[hybrid DFT (HSE06)] K₂TiO₃ (potassium metatitanate) (#63), Cl atom occupying an O lattice site (Cl_O), multiplicity 4, Wyckoff letter c, fractional position 0, 0.84, 0.25: transition level above valence band (+1/0) = 3.68 eV, transition level below conduction band (+1/0) = 1.51 eV
[hybrid DFT (HSE06)] ZnAl₁₀O₁₆ (#160), Zn monovacancy (V_Zn): transition level above valence band (-1/-2) = 1.83 eV, transition level below conduction band (-1/-2) = 4.58 eV